{"compound": "Co₃NiHf₈", "space_group": "P4/mmm", "system": "(001) biaxial strain, ε = +1.5%", "method": "r²SCAN", "net magnetic moment μ [Bohr magnetons per atom]": 0.25}
{"compound": "Mn₂CuBr₆", "space_group": "Ibam", "method": "r2SCAN+U+rVV10", "net magnetic moment μ [Bohr magnetons per atom]": 0.00}
{"compound": "Ga₂Co₅Mn", "space_group": "I4/mmm", "method": "HISS", "net magnetic moment μ [Bohr magnetons per atom]": 1.53}
{"compound": "AlMoFe", "space_group": "P-3m1", "method": "GAM", "remark": "not the ground state", "net magnetic moment μ [Bohr magnetons per atom]": 0.66}
{"compound": "InCoRuV", "space_group": "P4mm", "method": "GGA-PBEsol", "net magnetic moment μ [Bohr magnetons per atom]": 0.24}
{"compound": "ZrInCoSe₃", "space_group": "Cmcm", "method": "r²SCAN", "net magnetic moment μ [Bohr magnetons per atom]": 0.00}
{"compound": "RuCoCsF₆", "space_group": "P-1", "method": "r2SCAN+U", "net magnetic moment μ [Bohr magnetons per atom]": 0.22}
{"compound": "VTi₃Se₃Te₅", "space_group": "P3m1", "method": "rev-vdW-DF2", "net magnetic moment μ [Bohr magnetons per atom]": 0.07}
{"compound": "Ge₂ON₂", "space_group": "Cmc2₁", "method": "r²SCAN", "net magnetic moment μ [Bohr magnetons per atom]": 0.00}
{"compound": "UHg₂Rb₂Br₆", "space_group": "C2/m", "method": "r2SCAN+rVV10", "net magnetic moment μ [Bohr magnetons per atom]": 0.00}
{"compound": "Ti₃Ba₆Te₂O₁₈", "space_group": "Cm", "method": "r²SCAN", "net magnetic moment μ [Bohr magnetons per atom]": 0.00}
{"compound": "Ti2Pt6B", "space_group": "Fm-3m", "method": "GAM", "net magnetic moment μ [Bohr magnetons per atom]": 0.31}
{"compound": "Al₁₂Cu₁₂Li₅", "space_group": "I-43m", "method": "r²SCAN", "net magnetic moment μ [Bohr magnetons per atom]": 0.00}
{"compound": "Eu₂LiSi₃", "space_group": "C2/m", "method": "r²SCAN", "net magnetic moment μ [Bohr magnetons per atom]": 0.00}
{"compound": "AuMn₂Hf₃", "space_group": "P4/mmm", "method": "r²SCAN", "net magnetic moment μ [Bohr magnetons per atom]": 0.00}
{"compound": "BiAgI", "space_group": "P-3m1", "method": "optB86b-vdW", "net magnetic moment μ [Bohr magnetons per atom]": 0.00}
{"compound": "NiCo₂Fe₆Si₃", "space_group": "Imm2", "method": "LDA", "net magnetic moment μ [Bohr magnetons per atom]": 1.22}
{"compound": "CuMgCa₂Ba", "space_group": "P4/mmm", "method": "r²SCAN", "net magnetic moment μ [Bohr magnetons per atom]": 0.11}
{"compound": "Gd4SnSe3", "space_group": "I4/mmm", "method": "r2SCAN+rVV10", "net magnetic moment μ [Bohr magnetons per atom]": 0.00}
{"compound": "Cu₂NaRb₂Br₆", "space_group": "C2/m", "method": "r2SCAN+rVV10", "net magnetic moment μ [Bohr magnetons per atom]": 0.09}
{"compound": "Ni₉Hf₂Te", "space_group": "P4/mmm", "method": "r²SCAN", "net magnetic moment μ [Bohr magnetons per atom]": 0.00}
{"compound": "K2AgAlSbAs", "space_group": "C2/m", "method": "r²SCAN", "net magnetic moment μ [Bohr magnetons per atom]": 0.00}
{"compound": "Rh₅NbTi₄", "space_group": "P4/mmm", "method": "r²SCAN", "net magnetic moment μ [Bohr magnetons per atom]": 0.00}
{"compound": "Cd₂CuRb₃Cl₉", "space_group": "C2/m", "method": "r2SCAN+U+rVV10", "net magnetic moment μ [Bohr magnetons per atom]": 0.00}
{"compound": "Ni6O7", "space_group": "P-1", "method": "r2SCAN+U", "net magnetic moment μ [Bohr magnetons per atom]": 0.00}
{"compound": "Pt₆Mn₁₃Sb₁₃", "space_group": "R3", "method": "r²SCAN", "net magnetic moment μ [Bohr magnetons per atom]": 1.66}
{"compound": "Y3Rh4Sn", "space_group": "R-3m", "method": "r²SCAN", "net magnetic moment μ [Bohr magnetons per atom]": 0.06}
{"compound": "Tl2RuCl2F4", "space_group": "P-1", "method": "r²SCAN", "net magnetic moment μ [Bohr magnetons per atom]": 0.00}
{"compound": "ScPo", "space_group": "P6₃/mmc", "method": "GGA-PBEsol", "net magnetic moment μ [Bohr magnetons per atom]": 0.00}
{"compound": "RuFeHfSr₃O₉", "space_group": "P3m1", "method": "HSE06", "net magnetic moment μ [Bohr magnetons per atom]": 0.27}
{"compound": "SnCoMn₂(110) surface", "space_group": "F-43m", "system": "thickness t = 8.4 Å", "method": "LDA", "remark": "doubtful: the cells may be in different spin or electronic states, so their differences needn't come from the stated change", "net magnetic moment μ [Bohr magnetons per atom]": 1.85}
{"compound": "ordered In₀.₅Al₀.₅P", "space_group": "P3m1", "method": "LAK", "net magnetic moment μ [Bohr magnetons per atom]": 0.00}